Computed values

Within LDA, zinc-blende GeC (space group F-43m) (remark: doubtful: it includes the strain energy of another functional's geometry) is found to have a mixing enthalpy (reference states: Ge and C, both in space group Fd-3m) of 440.3 meV per atom.